Computed values

- RaSr2F6(100) [I4/mmm, no. 139], 8.4 Å film: r2SCAN+rVV10 surface energy σ 0.6 J/m^2
- B2 ZrPd(100), half a plane of Pd termination above Zr: r²SCAN surface energy σ 1.7 J/m^2
- MnSb2F12(001) [P-1, no. 2]: r2SCAN+rVV10 surface energy σ 0.1 J/m^2
- Fe5AlSi4 [P212121], (011) surface: r²SCAN surface energy σ 2.0 J/m^2
- Sc4SbS3 [P63/mmc], (10-13) surface: r²SCAN surface energy σ 0.9 J/m^2
- As4Te4(10-1) [P2_1/c, no. 14]: r2SCAN+rVV10 surface energy σ 0.2 J/m^2
- NiSi(BO3)2(10-14) [R-3, no. 148]: r2SCAN+U surface energy σ 1.0 J/m^2
- PbGeS2(21-34) [R3m, no. 160]: r2SCAN+rVV10 surface energy σ 0.3 J/m^2
- Zr3GeC(130) [Cmcm, no. 63]: r²SCAN surface energy σ 1.7 J/m^2
- LuRuGe(10-12) [P-62m, no. 189]: r²SCAN surface energy σ 2.0 J/m^2
- Mg2Te3O8(001) [C2/c, no. 15]: r²SCAN surface energy σ 0.5 J/m^2
- BaAg2Sn2(103) [I4/mmm, no. 139]: r²SCAN surface energy σ 0.6 J/m^2
- Y4CN(110) [Imma, no. 74], Y4CN termination above Y4CN: r²SCAN surface energy σ 1.0 J/m^2
- orthorhombic NiGe [Pnma], (001) surface, 11.5 Å film: DFT-LDA (remark: doubtful: it includes the strain energy of another functional's geometry) surface energy σ 1.8 J/m^2
- Sr2FeWO6(010) [P2_1/c, no. 14]: r²SCAN surface energy σ 1.0 J/m^2
- Al2TeS2 [I41md], (100) surface: r²SCAN surface energy σ 0.6 J/m^2
- SnO2 [Pbcn], (001) surface, ending in O over Sn, O, O, Sn, O, O and Sn: r²SCAN surface energy σ 1.8 J/m^2
- MgTa2O6 [Pbcn], (110) surface: r²SCAN surface energy σ 1.2 J/m^2
- LaYSe3(001) [Pnma, no. 62], Y termination above Se: r2SCAN+rVV10 surface energy σ 1.0 J/m^2
- La2PdGa [P4/mmm], (110) surface, 10.3 Å film: r²SCAN surface energy σ 0.8 J/m^2
- NbW2Mo(110) [Fm-3m, no. 225], 9.0 Å film: r²SCAN surface energy σ 3.1 J/m^2
- olivine Co2SiO4(121): r²SCAN surface energy σ 1.2 J/m^2
- TlCu3In6SiTe13(110) [P1, no. 1]: r2SCAN+rVV10 surface energy σ 0.5 J/m^2
- Hf2Zr2Tl2C3(0001) [P-3m1, no. 164]: r²SCAN surface energy σ 0.4 J/m^2